Computed values

Task: estimate the r2SCAN and HSE06 result for CrAsS (P2₁3, no. 198).
Answer: highest thickness-shear piezoelectric coupling K² 0.2 %, maximum e31,f of a clamped film 0.14 C/m2 and largest energy harvesting figure of merit e31,f²/ε 0.17 GPa

Q: What does r2SCAN+U shifted to the HSE06 gap give for In₂AlVO₆ (R3, no. 146)?
A: The computed optical absorption onset relative to Eg is 0.48 eV, the threshold energy for direct absorption of 10 per micrometer is 4.93 eV, the coefficient of direct absorption for 589 nm light is 0.00 per μm and the ideal solar cell efficiency for a 0.5 μm thick absorber with direct absorption only is 3.1 %.

Task: estimate the r2SCAN meta-GGA result for NaInW₂O₈ (sodium indium tungstate) (P2/c, no. 13).
Answer: lattice vibrational free energy at 50 K 70 meV per atom, lattice vibrational free energy at 100 K 68 meV per atom, lattice vibrational free energy at 200 K 59 meV per atom, lattice vibrational free energy at 298 K 42 meV per atom, lattice vibrational free energy at 600 K -45 meV per atom and lattice vibrational free energy at 1000 K -215 meV per atom

Task: estimate the r2SCAN meta-GGA result for Pd₆CuGa₂ (P4₂/mnm, no. 136).
Answer: Pd 4d orbital occupancy per atom 9.4, mean energy of the filled palladium 4d states measured from the Fermi level -2.90 eV, Cu 3d orbital occupancy per atom 9.7, mean energy of the filled copper 3d states measured from the Fermi level -2.42 eV, Ga 4s orbital occupancy per atom 1.2 and mean energy of the filled gallium 4s states measured from the Fermi level -7.12 eV

Task: estimate the r2SCAN meta-GGA result for GaAl₆NAs₆ (Cm, no. 8) (uniaxial strain ε = -1.2% along [100]).
Answer: conduction-band effective mass 0.18 m_0

Q: What does HSE06 hybrid DFT give for Cs₃Ge₂Cl₇ (I4/mmm, no. 139)?
A: The computed band gap is 1.8 eV.

Task: estimate the HSE06 hybrid DFT result for Li₃MnCr₂S₆ (C2/m, no. 12).
Answer: computed band gap 0.8 eV

Q: What does DD-RSH-CAM with spin-orbit coupling give for InAsSe (Pbam, no. 55)?
A: The computed band gap is 1.6 eV.

Task: estimate the r2SCAN meta-GGA result for Cs₃BiSb₂O₆ (P3̄m1, no. 164).
Answer: EFG tensor eigenvalue Vzz for Bi 5.13 ×10²¹ V/m², EFG asymmetry parameter η at the Bi site 0.00, abs(CQ) for Bi 52.3 MHz, position of the highest-frequency peak in the bismuth NQR spectrum 8.72 MHz, EFG tensor eigenvalue Vzz for Sb -28.3 ×10²¹ V/m² and EFG asymmetry parameter η at the Sb site 0.00

Q: What does r2SCAN+U+rVV10 give for Cu(HSO₄)₂ (copper(II) bisulfate) (P2₁/c, no. 14)?
A: The mean atomic volume is 11 Å³ per atom.

Q: What does r2SCAN meta-GGA give for Zr2TiPt (P4/mmm)?
A: The EFG tensor eigenvalue Vzz for Zr is 1.27 ×10²¹ V/m², the EFG asymmetry parameter η at the Zr site is 0.00, the abs(CQ) for Zr is 5.41 MHz, the position of the highest-frequency peak in the zirconium NQR spectrum is 1.62 MHz, the EFG tensor eigenvalue Vzz for Ti is 4.01 ×10²¹ V/m² and the EFG asymmetry parameter η at the Ti site is 0.00.

Q: What does r2SCAN+U and HSE06 give for Ag₂NiAlF₇ weberite?
A: The centre of the most intense infrared absorption band is 544 cm⁻¹, the IR intensity of the most intense mode is 462 km/mol, the sum of IR intensities is 2815 km/mol and the highest polar LO phonon frequency is 682 cm⁻¹.

Q: What does r2SCAN meta-GGA give for Ca₃Ga₂Sn₄ (C2/m, no. 12)?
A: The total DOS at the Fermi energy calculated with SOC is 0.22 per eV per atom.

Task: estimate the r2SCAN+rVV10 result for Ta₅Si₃ (101) with a NiSb (101̄0) overlayer.
Answer: work of separation (WoS) 2.59 J m⁻², shortest nearest-neighbour distance across the interface 2.51 angstrom and ΔΦ (NiSb relative to Ta₅Si₃) 0.74 eV

Q: What does r2SCAN+rVV10 give for CaHI (001) with a Rh₂P (100) overlayer?
A: The shortest nearest-neighbour distance across the interface is 2.78 angstrom and the dipole-induced potential shift at the interface is 0.79 eV.

Task: estimate the r2SCAN meta-GGA result for CuAu₅Bi (P4/mmm, no. 123).
Answer: abs. cross section per particle volume (small sphere in water, 400–700 nm) 20 μm²/μm³ and abs. cross section per particle volume (small sphere in water, 700–1350 nm) 2.8 μm²/μm³

Q: What does r2SCAN+rVV10 with HSE06 band edges give for Tb incorporated on the Sn sublattice in Janus SnSeS (P3m1, no. 156) (remark: further charges may be stable; 4f levels left out)?
A: The E(0/-) - E_VBM is 0.63 eV and the E_CBM - E(0/-) is 0.99 eV.

Task: estimate the r2SCAN+rVV10 shifted to the HSE06 gap result for AgIn4AlTe8 (P-42m).
Answer: static refractive index n(0) 2.95, optical dielectric constant 8.71, index of refraction at 589 nm 3.33, Δn(λ → ∞) 0.073, birefringence (λ = 589 nm) 0.381 and threshold energy for direct absorption of 1 per micrometer 1.29 eV

Q: What does r2SCAN meta-GGA give for NiSc₃AlS₇ (P6₃, no. 173)?
A: The ρ is 3.06 g/cc, the E_hull (compound itself excluded from the hull) is 40 meV per atom and the cohesive energy (E_coh) is 5.09 eV atom⁻¹.

Q: What does r2SCAN+rVV10 give for Fr₂(OH)Br (P2₁/m, no. 11)?
A: The average atomic basin volume of francium from Bader analysis is 43.2 Å3, the average atomic basin volume of oxygen from Bader analysis is 20.2 Å3, the average atomic basin volume of hydrogen from Bader analysis is 4.4 Å3 and the average atomic basin volume of bromine from Bader analysis is 44.8 Å3.

Task: estimate the r2SCAN+rVV10 result for 70HfO₂-30SrO glass (mol%) (remark: a learned potential made the glass; this method failed its lab check; its conductivities tend to be low).
Answer: harmonic (Allen-Feldman) thermal conductivity at 600 K 0.816 W m-1 K-1

Q: What does r2SCAN+U give for NiCo2Ti3(PO4)6 (R3)?
A: The Ni 3d orbital occupancy per atom is 8.2, the occupied Ni 3d band center relative to the valence band maximum is -1.63 eV, the Co 3d orbital occupancy per atom is 7.1, the occupied Co 3d band center relative to the valence band maximum is -2.80 eV, the Ti 3d orbital occupancy per atom is 1.9 and the occupied Ti 3d band center relative to the valence band maximum is -4.49 eV.

Q: What does r2SCAN+rVV10 give for TiN (100) with a NbAs (001) overlayer?
A: The ΔΦ (NbAs relative to TiN) is 1.45 eV.

Q: What does r2SCAN meta-GGA give for Ca₂Zn₃Ga (Fmmm, no. 69)?
A: The optical reflectivity R at 450 nm is 60 %, the optical reflectivity R at 550 nm is 67 %, the optical reflectivity R at 633 nm is 78 % and the optical reflectivity R at 650 nm is 79 %.

Task: estimate the HSE06 hybrid DFT result for GaSi₅ (P3̄m1, no. 164) (remark: doubtful: it includes the strain energy of another functional's geometry).
Answer: formation energy from the elements 0.6 eV atom⁻¹

Task: estimate the r2SCAN meta-GGA result for Nb₂MoRu (P4/mmm, no. 123).
Answer: plasma energy ħω_p 4.25 eV, rms Fermi velocity ⟨v_F²⟩^(1/2) 5.49 ×10⁵ m/s, resistivity–mean free path product (ρλ) 16.4 ×10⁻¹⁶ Ω m², ωp,min 4.01 eV, highest plasma frequency ωp in any direction 4.36 eV and ρλ product along the best axis 15.9 ×10⁻¹⁶ Ω m²

Q: What does r2SCAN meta-GGA give for TaGaAl₂ (I4/mmm, no. 139)?
A: The Fermi-level DOS projected onto Ta 5d orbitals (per eV per Ta atom) is 0.38, the Fermi-level DOS projected onto Ga 4s orbitals (per eV per Ga atom) is 0.001, the Fermi-level DOS projected onto Ga 4p orbitals (per eV per Ga atom) is 0.058 and the Fermi-level DOS projected onto Al 3p orbitals (per eV per Al atom) is 0.018.

Q: What does r2SCAN meta-GGA give for MgSb₂O₄ (P4₂/mbc, no. 135)?
A: The K0 is 57 GPa.

Q: What does r2SCAN meta-GGA give for Pd3Pt5Au4 (P4/mmm)?
A: The ρ is 18.11 g/cc, the E_hull (compound itself excluded from the hull) is 28 meV per atom, the cohesive energy (E_coh) is 4.54 eV atom⁻¹ and the DOS at the Fermi level is 0.91 per eV per atom.

Task: estimate the r2SCAN meta-GGA result for Fe₂Ni₈Ir (C2/m, no. 12).
Answer: elastic constant C11 368 GPa, elastic constant C12 183 GPa, elastic constant C13 112 GPa, elastic constant C22 294 GPa, elastic constant C23 183 GPa and elastic constant C33 367 GPa

Q: What does r2SCAN+rVV10 with HSE06 band edges give for Pnma ZrPtGe(100) on Fm-3m RbI(110) (remark: this method failed a lab check: a barrier's change between two metals on one substrate)?
A: The electron injection barrier is 0.81 eV and the hole injection barrier is 3.80 eV.

Q: What does r2SCAN+D3(BJ) give for O (oxygen) (C2/m, no. 12) (under an applied pressure of 3 GPa) (remark: doubtful)?
A: The directionally averaged hole effective mass (harmonic mean) is 2.240 m_0.